Calculated properties

Q: What does r²SCAN+rVV10 give for tetragonal Ag₂HgGeTe₄ (space group I4̄, No. 82) (at a temperature of 300 K)?
A: The phonon thermal conductivity in the a direction inside one 100 nm grain is 0.39 W/mK, the lattice thermal conductivity κL of an individual 100 nm crystallite along the b axis is 0.39 W/mK and the lattice thermal conductivity κL of an individual 100 nm crystallite along the c axis is 0.28 W/mK.

Task: estimate the r2SCAN meta-GGA result for Be3P2 (space group P42/nmc) (at 300 K).
Answer: phonon thermal conductivity in the a direction inside one 100 nm grain 12 W/mK, lattice thermal conductivity κL of an individual 100 nm crystallite along the b axis 12 W/mK and lattice thermal conductivity κL of an individual 100 nm crystallite along the c axis 8.6 W/mK

Q: What does r2SCAN meta-GGA give for monoclinic Cu₂ZnSiTe₂S₂ (space group C2, No. 5) (at a temperature of 300 K)?
A: The phonon thermal conductivity in the a direction inside one 100 nm grain is 2.5 W/mK, the lattice thermal conductivity κL of an individual 100 nm crystallite along the b axis is 2.6 W/mK and the lattice thermal conductivity κL of an individual 100 nm crystallite along the c axis is 2.6 W/mK.

Task: estimate the r²SCAN+rVV10 result for CdZnSn2As4 (space group I-4) (at 600 K).
Answer: phonon thermal conductivity in the a direction inside one 100 nm grain 2.3 W/mK, lattice thermal conductivity κL of an individual 100 nm crystallite along the b axis 2.3 W/mK and lattice thermal conductivity κL of an individual 100 nm crystallite along the c axis 2.2 W/mK

Q: What does r²SCAN+rVV10 give for rhombohedral TlLuSe₂ (space group R3̄m, No. 166) (at a temperature of 300 K)?
A: The phonon thermal conductivity in the a direction inside one 100 nm grain is 1.4 W/mK, the lattice thermal conductivity κL of an individual 100 nm crystallite along the b axis is 1.4 W/mK and the lattice thermal conductivity κL of an individual 100 nm crystallite along the c axis is 0.86 W/mK.

Q: What does r2SCAN meta-GGA give for monoclinic CaTiO₃ (calcium titanate) (space group P2₁/c, No. 14) (at a temperature of 600 K)?
A: The phonon thermal conductivity in the a direction inside one 100 nm grain is 2.4 W/mK, the lattice thermal conductivity κL of an individual 100 nm crystallite along the b axis is 2.5 W/mK and the lattice thermal conductivity κL of an individual 100 nm crystallite along the c axis is 2.2 W/mK.

Task: estimate the r2SCAN meta-GGA result for orthorhombic Cu₂CdSnSe₂S₂ (space group Fmm2, No. 42) (at a temperature of 300 K).
Answer: phonon thermal conductivity in the a direction inside one 100 nm grain 2.2 W/mK, lattice thermal conductivity κL of an individual 100 nm crystallite along the b axis 2.3 W/mK and lattice thermal conductivity κL of an individual 100 nm crystallite along the c axis 1.6 W/mK

Task: estimate the r²SCAN+U result for monoclinic AgMnV₂O₇ (space group C2, No. 5) (at a temperature of 300 K).
Answer: phonon thermal conductivity in the a direction inside one 100 nm grain 1.1 W/mK, lattice thermal conductivity κL of an individual 100 nm crystallite along the b axis 0.97 W/mK and lattice thermal conductivity κL of an individual 100 nm crystallite along the c axis 1.3 W/mK

Q: What does r2SCAN meta-GGA give for orthorhombic PbGaO(BO₃) (space group Pnma, No. 62) (at a temperature of 600 K)?
A: The phonon thermal conductivity in the a direction inside one 100 nm grain is 1.2 W/mK, the lattice thermal conductivity κL of an individual 100 nm crystallite along the b axis is 2.1 W/mK and the lattice thermal conductivity κL of an individual 100 nm crystallite along the c axis is 1.4 W/mK.

Task: estimate the r2SCAN meta-GGA result for tetragonal Nb₂₁S₈ (space group I4/m, No. 87) (at a temperature of 600 K) (remark: metallic, and in good metals electrons carry most of the heat; the lattice part leaves out scattering by electrons, so may be too high).
Answer: phonon thermal conductivity in the a direction inside one 100 nm grain 1.8 W/mK, lattice thermal conductivity κL of an individual 100 nm crystallite along the b axis 1.8 W/mK and lattice thermal conductivity κL of an individual 100 nm crystallite along the c axis 5.7 W/mK

Q: What does r2SCAN meta-GGA give for orthorhombic GaAlO₃ (space group Pna2₁, No. 33) (at a temperature of 300 K)?
A: The phonon thermal conductivity in the a direction inside one 100 nm grain is 2.8 W/mK, the lattice thermal conductivity κL of an individual 100 nm crystallite along the b axis is 2.4 W/mK and the lattice thermal conductivity κL of an individual 100 nm crystallite along the c axis is 2.1 W/mK.

Q: What does r²SCAN+rVV10 give for Ca6P3N (space group R-3) (at 600 K)?
A: The phonon thermal conductivity in the a direction inside one 100 nm grain is 1.7 W/mK, the lattice thermal conductivity κL of an individual 100 nm crystallite along the b axis is 1.7 W/mK and the lattice thermal conductivity κL of an individual 100 nm crystallite along the c axis is 1.6 W/mK.

Task: estimate the r2SCAN meta-GGA result for tetragonal InAsO₄ (indium arsenate) (space group I4₁/amd, No. 141) (at a temperature of 600 K).
Answer: phonon thermal conductivity in the a direction inside one 100 nm grain 2.6 W/mK, lattice thermal conductivity κL of an individual 100 nm crystallite along the b axis 2.6 W/mK and lattice thermal conductivity κL of an individual 100 nm crystallite along the c axis 3.3 W/mK

Task: estimate the r²SCAN+rVV10 result for SrCd2As2 (space group P-3m1) (at 300 K).
Answer: phonon thermal conductivity in the a direction inside one 100 nm grain 2.3 W/mK, lattice thermal conductivity κL of an individual 100 nm crystallite along the b axis 2.3 W/mK and lattice thermal conductivity κL of an individual 100 nm crystallite along the c axis 1.5 W/mK

Task: estimate the r2SCAN meta-GGA result for orthorhombic Nd₄O₄Se₃ (space group Amm2, No. 38) (at a temperature of 600 K).
Answer: phonon thermal conductivity in the a direction inside one 100 nm grain 2.4 W/mK, lattice thermal conductivity κL of an individual 100 nm crystallite along the b axis 3.0 W/mK and lattice thermal conductivity κL of an individual 100 nm crystallite along the c axis 1.0 W/mK